Task: estimate the rev-vdW-DF2 result for Sb2STe2 (P2/m).
Answer: volume of the unit cell (10 atoms) 300.4 Å³